Compound  Symmetry  Functional  Net moment [μB per formula unit]
Y2ZnRuO6  #73  DFT-r2SCAN  0.00
TlCuHfS3  #63  DFT-r2SCAN  0.00